Calculated properties

| Formula | Space group | Method | Result |
|---|---|---|---|
| Mg2Sn3O8 | C2/m | rigid-ion Morse (force field) | unit cell volume 324.6 Å³; number of atoms in the cell 26; volume per atom 12.49 Å³ |
| Mg-Zn-Al compound Mg6ZnAl | #123 | DFT (r2SCAN) | unit cell volume 160.9 Å³; number of atoms in the cell 8 |
| KLi2AgBr4 | I-42m | r2SCAN+rVV10 | unit cell volume 487.0 Å³; number of atoms in the cell 16 |
| selenospinel CuRh2Se4 | - | DFT (r2SCAN) | unit cell volume (Z = 8) 1095 Å³; volume per atom 19.56 Å³ |
| calcium tin magnesium selenide Ca2SnMg2Se5 | #107 | DFT (r2SCAN) | unit cell volume 489.8 Å³; number of formula units Z 2 |
| Cs2Cd2OSe2 | #12 | DFT (r2SCAN) | unit cell volume (Z = 2) 415.8 Å³ |
| titanium niobium nitride Ti2NbN3 | #47 | rev-vdW-DF2 | unit cell volume 119.1 Å³; number of formula units Z 2 |
| As3POS5 | #1 | r2SCAN+D4 | unit cell volume (Z = 1) 246.7 Å³ |
| Zr-Ag-Au compound ZrAgAu4 | #216 | vdW-DF3-opt2 | unit cell volume 449.3 Å³; number of formula units Z 4 |
| CsSmS2 | R-3m | DFT (r2SCAN) | unit cell volume (hexagonal axes) 365.8 Å³; number of formula units Z 3 |
| alpha-cristobalite SiO2 | P41212 | BKS (force field) | unit cell volume (Z = 4) 158.1 Å³ |
| barium zirconium aluminum germanide BaZrAl4Ge4 | #10 | DFT (PBE) | unit cell volume (Z = 1) 220.3 Å³ |
| ordered CdS0.75Te0.25 | #156 | PET-MAD-S 1.6 (machine-learned potential) | unit cell volume 220.3 Å³; number of atoms in the cell 8; volume per atom 27.54 Å³ |
| lanthanum bismuth oxide LaBi3O8 | #8 | DFT (r2SCAN) | unit cell volume 358.7 Å³; number of formula units Z 2 |
| MoPb2 | I4/mcm | mBEEF | unit cell volume (12 atoms) 266.8 Å³ |
| Cs4Ca4AsPSb2 | #39 | DFT (r2SCAN) | unit cell volume (48 atoms) 1925 Å³; volume per atom 40.11 Å³ |